DFT results

Task: estimate the r2SCAN+rVV10 result for triclinic C₆H₁₀N₄O₈S₂Zn (P-1).
Answer: modulus of rigidity (G) 14.9 GPa, E 38.7 GPa, Poisson's ratio σ 0.30, ρ 2.19 g/cm^3, B 31.0 GPa and A^U 1.7

Q: What does r2SCAN + spin-orbit coupling give for monoclinic BiICl₂ (C2/m)?
A: The magnitude of the valence-band spin splitting is 0.00 meV, the coefficient α of the SOC-induced valence-band spin splitting is 0.00 eV Å, the energy separation of the spin-split conduction bands is 0.00 meV and the conduction-band spin-splitting constant α is 0.00 eV Å.

Q: What does DFT-r2SCAN give for monoclinic Cs₃AlGe₂O₇ (C2/c)?
A: The rms displacement u_rms of Ge along [100] at T = 298 K is 0.100 angstrom, the u_rms(Ge) along b at 298 K is 0.106 angstrom, the rms vibrational amplitude of germanium in the c direction at 298 K is 0.095 angstrom, the rms displacement u_rms of O along [100] at T = 298 K is 0.133 angstrom, the u_rms(O) along b at 298 K is 0.126 angstrom and the rms vibrational amplitude of oxygen in the c direction at 298 K is 0.133 angstrom.

Task: estimate the DFT-PBEsol result for orthorhombic NiPd₃ (Cmmm) (using the PtPd₃ cell parameters).
Answer: magnetization M 0.4 Bohr magnetons per atom

Task: estimate the DFT (LDA) result for tetragonal PuSbTe (P4/nmm).
Answer: heat of formation -0.9 eV atom⁻¹

Q: What does DFT-r2SCAN give for N and O on each other's sites in KNO2 (Cm) (charge: 0)?
A: The antisite pair formation energy (nearby sites) is 3.63 eV.

Task: estimate the HSE12s result for tetragonal Rh₂ZnIn (P4/mmm).
Answer: minimum optical phonon frequency ω_min at the Γ point (imaginary modes negative) 138.1 1/cm

Task: estimate the r2SCAN+rVV10 result for hexagonal LiI (P6₃mc).
Answer: m* of holes parallel to the (001) plane 2.3 m0 and c-axis hole effective mass 1.5 m0

Q: What does HSE06 + spin-orbit coupling give for CB electrons in triclinic BaNpO₄(OH)·H₂O (P-1) (remark: The electrons are so heavy that they may hop rather than move in bands, which the calculation assumes)?
A: The peak τ-scaled power factor σS²/τ at 300 K is 0.24 ×10¹⁰ W/(m K² s), the peak τ-scaled power factor σS²/τ at 600 K is 0.18 ×10¹⁰ W/(m K² s) and the peak τ-scaled power factor σS²/τ at 900 K is 0.16 ×10¹⁰ W/(m K² s).

Task: estimate the r2SCAN+rVV10 with HSE06 band edges result for the V(C) defect in triclinic C₇H₇NO₆Sr (P-1) (atomic position 2i: 0.18, 0.68, 0.91).
Answer: (+/0) level relative to the valence band maximum 1.55 eV and (+/0) level's depth below the conduction band minimum 3.21 eV

Task: estimate the DFT-r2SCAN result for rhombohedral Rh₂(SO₄)₃ (R-3) (T/K = 600).
Answer: 50% thermal conductivity accumulation frequency 57 1/cm

Q: What does r2SCAN+rVV10 with HSE06 band edges give for F-43m CdS(110) on P-4m2 InGaP2(100) [zincblende (110)]?
A: The E_v(CdS) - E_v(InGaP₂) is -1.02 eV and the E_c(CdS) - E_c(InGaP₂) is -0.694 eV.

Task: estimate the DFT-HSE06 result for monoclinic Ba₃Mn₂Ge₄O₁₄ (C2).
Answer: calculated band gap 3.2 eV

Q: What does DFT-r2SCAN give for orthorhombic Y₂SiB₃ (Fmmm)?
A: The imaginary dielectric function ε_2 (interband only) at 3 eV is 12 and the imaginary dielectric function ε_2 (interband only) at 5 eV is 9.5.

Task: estimate the DFT-r2SCAN result for rhombohedral Ca₃Ag₈Sn (R3m).
Answer: lightness in the CIE L*a*b* color space 85, color coordinate a* 1, color parameter b* 4 and chroma C* 4

Task: estimate the r2SCAN + spin-orbit coupling result for CoNi2Pd (P4/mmm).
Answer: magnetic anisotropy energy density -1.12 MJ/m³, MCA energy -0.11 meV per magnetic atom and magnetic polarization J (spin only) 0.91 T